First-principles data

triclinic C16H17AlBrNS in P-1, #2 by HSE06 hybrid DFT → theoretical band gap 3.4 eV